## K4AuI2Cl [P2/m]
DFT-HSE06 results
relative energy vs. P-1 ordering: -4.217 meV atom⁻¹